First-principles data

Task: estimate the r²SCAN result for orthorhombic CsNpVO$_6$ [Imma].
Answer: electron mass (along a) 0.51 m_e, electron mass (along c) 1.0 m_e and electron mass (along b) 1.8 m_e

Task: estimate the r2SCAN+rVV10 result for tetragonal K$_5$NaO$_2$Se [P4/mmm].
Answer: electron mass (in the ab plane) 0.56 m_e and electron mass (along c) 0.50 m_e